AgZnGaTe₃(010) surface [Cm] by the study of adsorption in HSE06 (starting from r2SCAN's structures) → O adsorption energy (HSE06) 1.71 eV, S adsorption energy (HSE06) 0.53 eV, HSE06 adsorption energy of O relative to that of S 1.18 eV
TiCrC₂(101̄0) surface [P6₃/mmc] by the study of adsorption in HSE06 (starting from r2SCAN's structures) → O adsorption energy (HSE06) 0.205 eV